Simulation summary

[r2SCAN+rVV10] Cu₃Sn₂O₅ [P2₁/c]: unit cell volume (Z = 8) = 914.4 Å³, volume per atom = 11.43 Å³
[r2SCAN] manganese thiochromite [P1̄] (remark: doubtful): unit cell volume = 122.6 Å³, number of formula units Z = 1
[r2SCAN] Ru₂Ga₂Al [I4/mmm]: unit cell volume = 137.0 Å³, number of formula units Z = 2
[MACE-MPA-0 (machine-learned potential)] Ti₃MoCo₂Si₃ [Amm2]: unit cell volume = 245.6 Å³, number of atoms in the cell = 18
[r2SCAN+rVV10] NaLaBe₄N₄ [I4/mcm]: unit cell volume = 449.2 Å³, number of formula units Z = 4, volume per atom = 11.23 Å³
[PBEsol] B2 nickel monoaluminide: unit cell volume (Z = 1) = 23.46 Å³
[PET-MAD-S 1.6+D3(BJ) (machine-learned potential)] CdZn2SSe2 [Imm2]: unit cell volume (Z = 2) = 277.0 Å³
[r2SCAN] CuAu₆Ga₂ [P6̄2m]: unit cell volume (Z = 1) = 148.2 Å³, volume per atom = 16.47 Å³
[r2SCAN+rVV10] Cs₂KBiF₆ [Fm3̄m]: unit cell volume (40 atoms) = 860.0 Å³, volume per atom = 21.50 Å³
[SCAN+rVV10] InGaS₂Te [Cc]: unit cell volume (20 atoms) = 556.0 Å³
[r2SCAN+rVV10] tin dichloride difluoride [P1̄]: unit cell volume = 221.3 Å³, number of atoms in the cell = 10
[r2SCAN+rVV10] RbAs₄O₆At [P6/mmm]: unit cell volume (Z = 1) = 226.2 Å³